Computed values

Q: What does GGA-PBEsol give for Ag3Ga (Pm-3m)?
A: The unit cell volume is 65.56 Å³, the number of formula units Z is 1 and the volume per atom is 16.39 Å³.

Task: estimate the GGA-PBEsol result for Cu2GeSeTe2 (Cmc21).
Answer: unit cell volume (Z = 4) 588.3 Å³ and volume per atom 24.51 Å³

Task: estimate the r²SCAN+rVV10 result for Cs6SI2Br2 (C2/m).
Answer: unit cell volume (22 atoms) 1217 Å³

Q: What does PET-OMat-S (machine-learned potential) give for the V-Cr-Mo compound V6CrMo3 (Amm2)?
A: The unit cell volume is 277.6 Å³ and the number of formula units Z is 2.

Q: What does HSE06 give for matlockite-type BaBrF (P4/nmm)?
A: The unit cell volume is 154.1 Å³ and the number of formula units Z is 2.

Task: estimate the PET-OMat-S (machine-learned potential) result for the barium calcium nitride BaCaN12 (Pm).
Answer: unit cell volume 213.7 Å³, number of formula units Z 1 and volume per atom 15.27 Å³

Task: estimate the GGA-PBEsol result for fergusonite yttrium tantalate (C2/c).
Answer: unit cell volume 290.2 Å³ and number of formula units Z 4

Q: What does GGA-PBEsol give for the Li-Nd-Mg-Pt compound LiNdMg4Pt3 (Amm2)?
A: The unit cell volume (Z = 2) is 338.9 Å³.

Q: What does r²SCAN give for the rhodium boride Rh2B3 (P63/mmc)?
A: The unit cell volume (10 atoms) is 97.40 Å³ and the volume per atom is 9.740 Å³.

Q: What does GGA-PBE give for the Ru-Rh-Co compound RuRhCo2 (C2/m)?
A: The unit cell volume is 100.2 Å³, the number of atoms in the cell is 8 and the volume per atom is 12.53 Å³.

Task: estimate the GGA-PBEsol result for SiGe (P-6m2).
Answer: unit cell volume 170.3 Å³ and number of atoms in the cell 8

Task: estimate the r²SCAN result for Cu2FCl (P4/mmm).
Answer: unit cell volume 55.40 Å³, number of atoms in the cell 4 and volume per atom 13.85 Å³

Q: What does GGA-PBEsol give for Ge4TeS3 (R3m)?
A: The unit cell volume (hexagonal axes, 24 atoms) is 543.6 Å³.

Task: estimate the r²SCAN result for the Tb-Ni-Al compound TbNiAl2 (Cmcm).
Answer: unit cell volume (Z = 4) 284.5 Å³ and volume per atom 17.78 Å³

Q: What does r²SCAN give for the tungsten aluminum germanide W3Al4Ge2 (C2)?
A: The unit cell volume (18 atoms) is 269.8 Å³.

Q: What does LDA give for Ti4AlC2Se (P-6m2)?
A: The unit cell volume (Z = 1) is 104.4 Å³.

Task: estimate the PET-MAD-S 1.6 (machine-learned potential) result for In2CH2 (P-3m1).
Answer: unit cell volume 87.26 Å³, number of atoms in the cell 5 and volume per atom 17.45 Å³

Task: estimate the r²SCAN+rVV10 result for the indium aluminum arsenide InAl3As4 (P-43m).
Answer: unit cell volume 191.4 Å³, number of formula units Z 1 and volume per atom 23.93 Å³

Task: estimate the vdW-DF-cx result for the niobium nickel germanide NbNiGe (I4/mmm).
Answer: unit cell volume (12 atoms) 169.2 Å³ and volume per atom 14.10 Å³

Task: estimate the HSE06+D3 result for LiO2Cl (Cmcm).
Answer: unit cell volume (16 atoms) 222.7 Å³

Task: estimate the HSEsol+SOC result for the Ba-Cd compound BaCd5 (P6/mmm).
Answer: unit cell volume (6 atoms) 153.1 Å³

Q: What does r²SCAN+rVV10 give for CdSc7In8Te16 (C2/m)?
A: The unit cell volume is 1917 Å³ and the number of atoms in the cell is 64.

Q: What does r²SCAN give for the strontium gadolinium titanium oxide SrGd3Ti4O12 (Pm)?
A: The unit cell volume is 235.4 Å³, the number of atoms in the cell is 20 and the volume per atom is 11.77 Å³.

Task: estimate the rSCAN result for Sr3CaS4 (Pm-3m).
Answer: unit cell volume (8 atoms) 211.9 Å³

Q: What does r²SCAN give for the Hf-Fe-Sn compound HfFeSn (P63mc)?
A: The unit cell volume (Z = 2) is 112.0 Å³.

Task: estimate the r²SCAN result for rock-salt strontium telluride (Fm-3m).
Answer: unit cell volume 301.6 Å³ and number of formula units Z 4

Q: What does r²SCAN give for the lutetium bismuth scandium oxide LuBi2ScO8 (C2/c)?
A: The unit cell volume (Z = 4) is 614.4 Å³.

Task: estimate the r²SCAN result for Pd2ScF8 (C2/m).
Answer: unit cell volume 295.2 Å³, number of formula units Z 2 and volume per atom 13.42 Å³

Q: What does r²SCAN give for the cesium thallium arsenide Cs2TlAs (Amm2)?
A: The unit cell volume (Z = 2) is 356.0 Å³ and the volume per atom is 44.50 Å³.

Q: What does revPBE give for chalcopyrite magnesium silicon nitride?
A: The unit cell volume is 174.8 Å³ and the number of atoms in the cell is 16.

Task: estimate the r²SCAN result for the copper palladium selenide CuPdSe2 (C2/m).
Answer: unit cell volume 320.0 Å³ and number of atoms in the cell 16

Task: estimate the PET-OMat-S (machine-learned potential) result for Mg2STe (P3m1).
Answer: unit cell volume 113.4 Å³, number of atoms in the cell 4 and volume per atom 28.34 Å³